Simulation summary

| Compound | System | Functional | Remark | Result |
|---|---|---|---|---|
| Si–O glass (33.3 at.% Si and 66.7 at.% O) | C_{i} | hybrid DFT (HSE06) | this method missed its lab check; a learned potential made the glass; HSE06 spreads holes too much in silica | standard deviation over sites of the vertical level above valence band (charge +2 to +1) 0.20 eV; standard deviation over sites of the vertical level above valence band (charge +1 to 0) 0.74 eV; standard deviation over sites of the vertical level above valence band (charge 0 to +1) 0.13 eV; standard deviation over sites of the vertical level above valence band (charge 0 to -1) 0.11 eV; standard deviation over sites of the vertical level above valence band (charge -1 to 0) 0.77 eV; standard deviation over sites of the vertical level above valence band (charge -2 to -1) 0.50 eV |
| La–O glass (40 at.% La and 60 at.% O) | Pt_{i} | hybrid DFT (HSE06) | this method missed its lab check; a learned potential made the glass | standard deviation over sites of the vertical level above valence band (charge +4 to +3) 1.20 eV; standard deviation over sites of the vertical level above valence band (charge +3 to +2) 0.35 eV; standard deviation over sites of the vertical level above valence band (charge +1 to +2) 0.08 eV; standard deviation over sites of the vertical level above valence band (charge +1 to 0) 0.05 eV; standard deviation over sites of the vertical level above valence band (charge 0 to +1) 0.26 eV; standard deviation over sites of the vertical level above valence band (charge -1 to 0) 0.11 eV |
| Y–O glass (40 at.% Y and 60 at.% O) | Bi_{Y} | hybrid DFT (HSE06) | this method missed its lab check; a learned potential made the glass; only 3 of 6 sites gave a value | standard deviation over sites of the vertical level above valence band (charge 0 to -1) 0.26 eV |
| Hf–O glass (33.3 at.% Hf and 66.7 at.% O) | Zn_{i} | hybrid DFT (HSE06) | this method missed its lab check; a learned potential made the glass | standard deviation over sites of the vertical level above valence band (charge +1 to +2) 0.16 eV; standard deviation over sites of the vertical level above valence band (charge +1 to 0) 0.18 eV; standard deviation over sites of the vertical level above valence band (charge 0 to +1) 0.10 eV |
| La–Si–O glass (18.2 at.% La, 18.2 at.% Si and 63.6 at.% O) | Al_{La} | hybrid DFT (HSE06) | this method missed its lab check; a learned potential made the glass; only 3 of 6 sites gave a value | standard deviation over sites of the vertical level above valence band (charge -1 to 0) 0.41 eV |
| amorphous Si3N4 | Cl on N's site | hybrid DFT (HSE06) | this method missed its lab check in oxides; a learned potential made the glass; only 3 of 6 sites gave a value | standard deviation over sites of the vertical level above valence band (charge +1 to +2) 0.34 eV |
| Ta–O glass (28.6 at.% Ta and 71.4 at.% O) | Ti_{i} | hybrid DFT (HSE06) | this method missed its lab check; a learned potential made the glass; only 3 of 6 sites gave a value | standard deviation over sites of the vertical level above valence band (charge +1 to +2) 0.30 eV; standard deviation over sites of the vertical level above valence band (charge 0 to +1) 0.38 eV |